{"formula": "CaAg₂V₄O₁₂", "sg": "P4/nbm", "case": "electrons", "xc": "r2SCAN + spin-orbit coupling", "remark": "The electrons are so heavy that they may hop rather than move in bands, which the calculation assumes", "Seebeck coefficient at 600 K (doping 1e+18 per cm³) [μV/K]": -774, "Seebeck coefficient at 600 K (doping 1e+19 per cm³) [μV/K]": -576, "Seebeck coefficient at 600 K (doping 1e+20 per cm³) [μV/K]": -377, "Seebeck coefficient at 600 K (doping 1e+21 per cm³) [μV/K]": -178}
{"formula": "Mg4TeSe2S", "sg": "P-4m2", "case": "N on Se's site, in the growth that favours it most", "xc": "r2SCAN+rVV10 with HSE06 band edges", "remark": "further charges may be stable", "formation energy with Fermi level in mid gap [eV]": 1.17}
{"formula": "BaZnOTe", "sg": "P6₃mc", "case": "electrons", "xc": "HSE06 + spin-orbit coupling", "highest power factor over relaxation time (with a coefficient of at least 100 microvolt per K, 300 K) [×10¹⁰ W/(m K² s)]": 10}
{"formula": "K₃Dy₂TmO₆", "sg": "C2/m", "xc": "DFT-r2SCAN", "electron density of states mass [m_e]": 1.5, "effective density of conduction states at 300 K [per cm³]": 4.5e+19, "distance to the next conduction band [eV]": 0.76}
{"formula": "Ba₂HfSe₂S₂", "sg": "I4/mmm", "case": "K replacing Ba", "xc": "DD-RSH-CAM", "remark": "further charges may be stable", "transition level above valence band (0/-1) [eV]": 0.24, "transition level below conduction band (0/-1) [eV]": 1.49}
{"formula": "Y₃Ir₃In₂Sn", "sg": "Amm2", "xc": "DFT-r2SCAN", "absorption of a small sphere in water (400 to 700 nm) [μm²/μm³]": 15, "absorption of a small sphere in water (700 to 1350 nm) [μm²/μm³]": 6.3}
{"formula": "C₄H₄Br₄O₄Pb₃", "sg": "Pbcn", "xc": "r2SCAN + spin-orbit coupling", "valence spin splitting [meV]": 0.00, "valence spin splitting coefficient α [eV Å]": 0.00, "conduction spin splitting [meV]": 0.00, "conduction spin splitting coefficient α [eV Å]": 0.00}
{"formula": "SrCuScSe₃", "sg": "P2₁/m", "case": "electrons", "xc": "r2SCAN + spin-orbit coupling", "remark": "The undoped crystal's own electrons and holes change the coefficient by 10 μV/K or more up to 10¹⁸ per cm³ at 600 K and up to 10¹⁹ at 900 K, and the second set's often at heavier doping and lower temperature too. Those values hang on the gap, and on giving electrons and holes the same relaxation time. r2SCAN usually makes a gap too narrow. HSE06 gives these bands a gap of 1.27 eV", "Seebeck coefficient at 600 K (doping 1e+18 per cm³) [μV/K]": -500, "Seebeck coefficient at 600 K (doping 1e+19 per cm³) [μV/K]": -370, "Seebeck coefficient at 600 K (doping 1e+20 per cm³) [μV/K]": -175, "Seebeck coefficient at 600 K (doping 1e+21 per cm³) [μV/K]": -37}
{"formula": "MoSi2-type Ti₂Pd", "case": "uniaxial ε_[100] = -2.25%, ε_⊥ = 0", "xc": "MS1", "density of states within about 0.2 eV of the Fermi level [states/eV per atom]": 0.584, "mean Fermi velocity [10⁵ m/s]": 4.482, "energy relative to the unstrained cell [meV/atom]": 7.592, "uniaxial stress, positive in tension [GPa]": -6.119}
{"formula": "CsRbNbVN₄", "sg": "F4̄3m", "xc": "DFT-HSE06", "remark": "doubtful: the cell and its end members may not have kept one structure", "energy of mixing from CsRbV2N4 and CsRbNb2N4 in the F-43m structure [meV/atom]": 4.323}
{"formula": "AgNbO3", "sg": "C2/m", "xc": "DFT-r2SCAN", "bulk modulus [GPa]": 66}
{"formula": "Sr₇CdGa₁₆Te₁₆Se₁₆", "sg": "P2", "case": "(1 0 0) surface", "xc": "DFT-r2SCAN", "surface energy [J/m²]": 0.27}